r2SCAN run on CeLaNi2O6 in #155 (remark: doubtful: the cell and its end members may not have kept one structure) finished: ΔH_mix relative to LaNiO3 (R-3c) and CeNiO3 (R-3c) = 79.22 meV/atom